Simulation summary

hexagonal GaTaO2 [P-6m2, no. 187] by DFT (r2SCAN) -> volumetric mass density 9.57 g/cm³, formation energy with respect to competing phases 198 meV/atom, cohesion energy 6.13 eV atom⁻¹, density of states at the Fermi level 0.20 per eV per atom
sulvanite-type Cu3VTe4 [P-43m], at 600 K by r2SCAN+rVV10 -> phonon frequency below which 50% of the heat is carried for a grain size of 100 nm 39 cm^-1, phonon frequency below which 90% of the heat is carried for a grain size of 100 nm 86 cm^-1
orthorhombic V2Mo3Cr [Cmmm, no. 65] by DFT (r2SCAN) -> DOS(E_F) 0.52 per eV per atom
tetragonal Pb9O4Br10 [P4/n, no. 85] by r2SCAN+rVV10 -> CBM effective mass 1.10 m₀
monoclinic ordered SrTa0.5Nb0.5F7 [Pm, no. 6], +0.75% isotropic strain within the (001) plane by DFT (PBEsol) (remark: without LO-TO splitting) -> highest optical phonon frequency at Γ 645 cm^-1
V4WMn3 [P4/mmm] by DFT (r2SCAN) -> V 3d partial density of states at the Fermi level per eV per V atom 0.38, W 5d partial density of states at the Fermi level per eV per W atom 0.24, Mn 3d partial density of states at the Fermi level per eV per Mn atom 0.28
CuNbO3 [C2/m] by DFT (r2SCAN) -> electron DOS effective mass 8.2 m₀, effective DOS N_c (T = 300 K) 5.9e+20 cm⁻³, E_CB2 − E_CB1 0.42 eV, hole effective mass m_h* 16 m₀, density-of-states mass m_d* for holes 17 m₀, valence band effective density of states N_v at 300 K 1.8e+21 cm⁻³
orthorhombic La6Mg5Ag [Cmmm, no. 65] by DFT (r2SCAN) -> ω_p 2.70 eV, Fermi velocity v_F (rms) 3.14 ×10⁵ m/s, product of electrical resistivity ρ and carrier mean free path λ 23.3 ×10⁻¹⁶ Ω m², minimum plasma energy ħω_p 2.62 eV, maximum plasma frequency 2.80 eV, resistivity × MFP along the best axis 22.8 ×10⁻¹⁶ Ω m²